DFT results

formula	space group	theory	result
GdAg₂InO₄	P3̄m1, No. 164	r²SCAN	nearest-neighbour bond length d(Ag–O) 2.06 Å; nearest-neighbour bond length d(In–O) 2.22 Å; nearest-neighbour bond length d(Gd–O) 2.28 Å
Rb₃TeBr	Pnma, No. 62	r²SCAN+rVV10	nearest-neighbour bond length d(Rb–Br) 3.25 Å; nearest-neighbour bond length d(Rb–Te) 3.54 Å
CsLi₂F₃	Cmcm, No. 63	r²SCAN	nearest-neighbour bond length d(Li–F) 1.79 Å; nearest-neighbour bond length d(Cs–F) 3.15 Å
Na₃Mg₂NpSe₆	C2/m, No. 12	r²SCAN	nearest-neighbour bond length d(Np–Se) 2.76 Å; nearest-neighbour bond length d(Mg–Se) 2.77 Å; nearest-neighbour bond length d(Na–Se) 2.99 Å
SrBePF	P4/nmm, No. 129	r²SCAN	nearest-neighbour bond length d(Be–P) 2.27 Å; nearest-neighbour bond length d(Sr–F) 2.44 Å
VMnP₂	Pmc2₁, No. 26	r²SCAN	nearest-neighbour bond length d(Mn–P) 2.35 Å; nearest-neighbour bond length d(V–P) 2.40 Å
CoNi₂IrAl₄	R3̄m, No. 166	r²SCAN	nearest-neighbour bond length d(Co–Al) 2.46 Å; nearest-neighbour bond length d(Ni–Al) 2.47 Å; nearest-neighbour bond length d(Ir–Al) 2.54 Å
Mg3Ta2Al18	Fd-3m	r²SCAN	nearest-neighbour bond length d(Ta–Al) 2.61 Å; d_NN(Al–Al) 2.72 Å; nearest-neighbour bond length d(Mg–Al) 3.13 Å; d_NN(Mg–Mg) 3.19 Å
Ba₂AgRhO₆	I4/m, No. 87	r²SCAN	nearest-neighbour bond length d(Rh–O) 1.91 Å; nearest-neighbour bond length d(Ag–O) 2.12 Å; nearest-neighbour bond length d(Ba–O) 2.74 Å
MgCoSnO4	Imma	r²SCAN+U	nearest-neighbour bond length d(Mg–O) 2.00 Å; nearest-neighbour bond length d(Sn–O) 2.04 Å; nearest-neighbour bond length d(Co–O) 2.10 Å
Ta₄Nb₅W	P4/mmm, No. 123	r²SCAN	nearest-neighbour bond length d(Nb–W) 2.81 Å; nearest-neighbour bond length d(Ta–Nb) 2.85 Å
Sc3P	Cmcm	r²SCAN	nearest-neighbour bond length d(Sc–P) 2.70 Å